DFT results

At the r2SCAN+U level, Ca2SnVO6 in P2_1/c, No. 14 shows a theoretical density of 4.95 g/cm3 and a formation energy ΔE_cp relative to the most competing phases of 31 meV per atom.